When C10H12Cl4CoN2 (P-1) is calculated with r2SCAN+rVV10, the volume of the unit cell (58 atoms) is 703.0 Å³.

We ran BEEF-vdW on hexagonal Pd3Pt3GeSi2 (P-6) and found that its unit cell volume is 136.8 Å³, its number of atoms in the cell is 9 and its volume per atom is 15.20 Å³.

We ran r2SCAN on orthorhombic Ti3IrO (Cmcm) and found that its cell volume is 268.4 Å³, its number of formula units Z is 4 and its volume per atom is 13.42 Å³.

When K2AgYI6 (R3) is calculated with r2SCAN, the unit cell volume (hexagonal axes) is 1248 Å³ and the number of formula units Z is 3.

We ran HSE06 on tetragonal tin selenide (SnSe) (I4/m) and found that its unit-cell volume is 554.6 Å³ and its number of atoms in the cell is 16.

When La2Tm3Ru2 (C2/c) is calculated with PBEsol, the unit cell volume (Z = 4) is 709.8 Å³.

We ran r2SCAN on TiIrGe (P-62m) and found that its unit cell volume is 137.0 Å³ and its number of formula units Z is 3.

When monoclinic KLaSiS4 (P21/m) is calculated with r2SCAN, the cell volume is 365.4 Å³ and the number of formula units Z is 2.

When hexagonal Zr5Ta (P-62m) is calculated with SevenNet-0 (machine-learned potential), the volume of the conventional unit cell (Z = 1) is 135.0 Å³.

We ran PBE on trigonal Al3As2Sb (P3m1) and found that its cell volume V is 154.8 Å³ and its number of atoms in the cell is 6.

When tetragonal Sn2GeSiO8 (I-4) is calculated with LDA, the unit cell volume is 234.9 Å³ and the number of formula units Z is 2.

We ran r2SCAN on orthorhombic Nd2ZnSi3 (Imm2) and found that its volume of the conventional unit cell is 247.3 Å³ and its number of atoms in the cell is 12.

When monoclinic LiYI4 (P2/m) is calculated with r2SCAN+D3(BJ), the conventional cell volume (Z = 1) is 223.0 Å³.

When orthorhombic Pt6Ir4AlCo (Amm2) is calculated with N12 (remark: not the ground state), the unit-cell volume (24 atoms) is 343.4 Å³.

We ran revPBE+D3(BJ) on trigonal Ga2NP (P3m1) and found that its conventional cell volume is 63.59 Å³, its number of atoms in the cell is 4 and its volume per atom is 15.90 Å³.

When cubic tungsten diphosphide (WP2) (Pa-3) is calculated with r2SCAN, the unit cell volume is 207.4 Å³ and the number of formula units Z is 4.

When Hf4MoAu3 (P4/mmm) is calculated with r2SCAN, the cell volume V is 152.9 Å³ and the number of atoms in the cell is 8.

We ran r2SCAN on tetragonal MgFeRu4Ga2 (P4/mmm) and found that its volume of the unit cell (8 atoms) is 108.3 Å³.

When beta-DyAl3 is calculated with PBEsol, the conventional cell volume (hexagonal axes) is 1126 Å³ and the number of formula units Z is 15.

We ran HSEsol on orthorhombic La3TaO7 (C2221) and found that its cell volume V (44 atoms) is 651.3 Å³.

We ran MACE-MPA-0 (machine-learned potential) on tetragonal SrCoZnP (P4/nmm) and found that its cell volume V is 161.6 Å³, its number of atoms in the cell is 8 and its volume per atom is 20.20 Å³.

When tetragonal Sr5BiP2F (I4/mcm) is calculated with r2SCAN, the unit-cell volume is 1050 Å³ and the number of formula units Z is 4.

We ran PBEsol on hexagonal AgCo7 (P-6m2) and found that its volume of the unit cell (8 atoms) is 89.49 Å³.

We ran r2SCAN+rVV10 on monoclinic scandium(III) telluride (Sc2Te3) (P2/m) and found that its volume of the conventional unit cell is 1192 Å³ and its number of formula units Z is 8.

When C10H4O2S2 (P21/c) is calculated with r2SCAN+rVV10, the volume of the unit cell (36 atoms) is 411.1 Å³.

We ran vdW-DF2 on monoclinic HfPtTe4 (P2/m) and found that its unit-cell volume is 200.3 Å³ and its number of formula units Z is 1.

We ran r2SCAN on trigonal Co7Ni2 (P-31m) and found that its volume of the unit cell is 96.06 Å³, its number of formula units Z is 1 and its volume per atom is 10.67 Å³.

When tetragonal Y2TiAlC (P4/mmm) is calculated with LDA, the conventional cell volume is 95.59 Å³, the number of atoms in the cell is 5 and the volume per atom is 19.12 Å³.

When Ru3Co (Pmm2) is calculated with r2SCAN, the cell volume V (Z = 1) is 51.55 Å³.

We ran r2SCAN on L12 AuAg3 (Pm-3m) and found that its unit cell volume is 69.40 Å³ and its number of formula units Z is 1.

When K3SnTe3 (C2/m) is calculated with r2SCAN+rVV10, the unit cell volume is 1111 Å³ and the number of atoms in the cell is 28.

We ran r2SCAN+rVV10 on LaBi3S6 (P21/m) and found that its unit cell volume (20 atoms) is 502.4 Å³.